Calculated properties

At the first-order quasi-harmonic phonons in HSE06 (with r²SCAN's k-mesh correction) level, AlInZnTe$_4$ in I$\bar{4}$ shows a fraction of the positive contribution to thermal expansion canceled by modes with negative Grüneisen parameters at 300 K (HSE06) of 2 %.